DFT results

Within r²SCAN+U, CoInTeO₆ (P312) (at T = 600 K) is found to have a median free path (heat carriers) of 35 nm, a median speed (heat carriers) of 3.4 km/s and a median lifetime (heat carriers) of 9.2 ps.
Within r²SCAN+rVV10, Ba₃Ag₂Zn₂P₄ (P3̄m1) (at T = 300 K) is found to have a median free path (heat carriers) of 17 nm, a median speed (heat carriers) of 2.1 km/s and a median lifetime (heat carriers) of 8.2 ps.
Within r²SCAN, PtInF₆ (P1̄) (at T = 300 K) is found to have a median free path (heat carriers) of 17 nm, a median speed (heat carriers) of 2.6 km/s and a median lifetime (heat carriers) of 6.6 ps.
Within r²SCAN, Cu₂Ge₃O₈ (C2/m) (at T = 600 K) is found to have a median free path (heat carriers) of 24 nm, a median speed (heat carriers) of 3.7 km/s and a median lifetime (heat carriers) of 6.0 ps.
Within r²SCAN, La3InO6 (Cmc21) (at 300 K) is found to have a median free path (heat carriers) of 45 nm, a median speed (heat carriers) of 2.5 km/s and a median lifetime (heat carriers) of 14 ps.
NaDyNiWO₆ (P2₁) (at T = 600 K) was studied in r²SCAN+U, where its median free path (heat carriers) equals 24 nm, its median speed (heat carriers) equals 2.8 km/s and its median lifetime (heat carriers) equals 7.6 ps.
CaZrO3 (R3c) (at 600 K) was studied in r²SCAN, where its median free path (heat carriers) equals 20 nm, its median speed (heat carriers) equals 3.7 km/s and its median lifetime (heat carriers) equals 4.7 ps.
MgGa₂GeO₆ (C2/c) (at T = 300 K) was studied in r²SCAN, where its median free path (heat carriers) equals 36 nm, its median speed (heat carriers) equals 3.4 km/s and its median lifetime (heat carriers) equals 8.6 ps.